{"formula": "tetragonal Ce₃GeO₈", "sg": "I4̄2m, No. 121", "xc": "r2SCAN", "unit cell volume (24 atoms) [Å³]": 313.4}
{"formula": "tetragonal Ga₅FeU", "sg": "P4/mmm, No. 123", "xc": "PBEsol", "cell volume [Å³]": 116.3, "number of atoms in the cell": 7}
{"formula": "tetragonal WSe₃", "sg": "P4/nmm, No. 129", "xc": "PBEsol", "volume of the conventional unit cell [Å³]": 267.8, "number of atoms in the cell": 8, "volume per atom [Å³]": 33.47}
{"formula": "tetragonal Nb₂Ba₃S₇", "sg": "I4/mmm, No. 139", "xc": "r2SCAN", "volume of the conventional unit cell [Å³]": 598.6, "number of formula units Z": 2}